First-principles data

DFT-r2SCAN run on CmVO4 [I41/amd] finished: spacing between the uppermost valence band and the next one of like spin = 0.00 eV
r²SCAN+U run on HfO6V2 [C2/m] finished: spacing between the uppermost valence band and the next one of like spin = 0.01 eV
r²SCAN+rVV10 run on C8H16CuN2O5 [Pmmn] finished: spacing between the uppermost valence band and the next one of like spin = 0.00 eV
r²SCAN+U run on Mo2O9Sr3Ti [C2] finished: spacing between the uppermost valence band and the next one of like spin = 0.00 eV
DFT-r2SCAN run on ordered Cs0.5Rb0.5RuO4 [C2/m] finished: spacing between the uppermost valence band and the next one of like spin = 0.00 eV
r²SCAN+U+rVV10 run on I6In2MnPb [R3] finished: spacing between the uppermost valence band and the next one of like spin = 0.01 eV
r²SCAN+U run on Cr2O24P6SnTi3 [P1] finished: spacing between the uppermost valence band and the next one of like spin = 0.47 eV, ΔE to VB top of opposite spin = 0.10 eV
r²SCAN+rVV10 run on EuMg2Bi2 [P-3m1] finished: spacing between the uppermost valence band and the next one of like spin = 0.00 eV